Simulation summary

r2SCAN+U gives calcium chromium vanadium oxide (Ca2CrVO7) in Cm, No. 8 a conventional cell volume of 321.6 Å³, a number of formula units Z of 2 and a volume per atom of 14.62 Å³.
PET-OMAD-S (machine-learned potential) gives indium telluride (In2Te) in P-3m1, No. 164 a conventional cell volume of 88.65 Å³, a number of atoms in the cell of 3 and a volume per atom of 29.55 Å³.